Simulation summary

r2SCAN + spin-orbit coupling run on monoclinic SrV2O6 in C2/m finished: r2SCAN gap with the coupling = 2.84 eV
HSE06 run on trigonal ordered MgTe0.8Se0.2 in P3m1 finished: computed band gap = 2.7 eV
r2SCAN+rVV10 run on Mg(0001)/RbTmO2(0001) interface, lattice match 3 finished: shortest distance across = 4.09 Å, interface dipole = 2.41 eV
r2SCAN+rVV10 run on cubic TlCl in Pm-3m finished: energy above hull = 0.0 meV/atom, cohesive energy = 3.05 eV/atom, density = 7.30 g/cm³, formation energy with spin-orbit coupling = -1.125 eV/atom [experiment: cohesive energy 508 kJ/mol (heats of formation), density 7 g/cm³ (CsCl type (B2)), formation enthalpy -204 kJ/mol (CsCl type)]
r2SCAN run on tetragonal Ba4PtAg in P4/mmm finished: daylight through a 10 nm film = 76 %, width of hyperbolic range = 0.00 eV, mean interband ε2 from 800 to 2500 nm = 26
r2SCAN run on cubic Ta2VIr in Fm-3m finished: bulk modulus = 257 GPa
r2SCAN+rVV10 run on P63/mmc Zr(0001) on R-3 Zn2SiO4(21-31) (remark: this method failed a lab check: work of separation) finished: work of separation = 2.72 J/m²
r2SCAN run on orthorhombic HfGe in Cmcm finished: field gradient Vzz (Hf) = -3.76 ×10²¹ V/m², field gradient's asymmetry (Hf) = 0.17, quadrupole coupling size (Hf) = 306 MHz, highest NQR line (Hf) = 65.5 MHz, field gradient Vzz (Ge) = -6.47 ×10²¹ V/m², field gradient's asymmetry (Ge) = 0.57
PET-MAD-S 1.6 (machine-learned potential) run on orthorhombic Cu2SnTe3 in Imm2, +1.6% isotropic strain within the (001) plane (remark: without LO-TO splitting) finished: highest zone-center phonon = 181 cm-1
r2SCAN run on L21-Ni2TiAl (1 0 0), top layer TiAl, then 2 Ni finished: work function = 4.1 eV
r2SCAN shifted to the HSE06 gap run on tetragonal SrBe2N2 in I4/mcm finished: refractive index at 589 nm (across c) = 2.14, refractive index at 589 nm (along c) = 2.22
r2SCAN+U+rVV10 run on trigonal PbInVCl6 in P312 finished: nearest neighbours (V–Cl) = 2.40 Å, nearest neighbours (Pb–Cl) = 2.87 Å, nearest neighbours (In–Cl) = 3.11 Å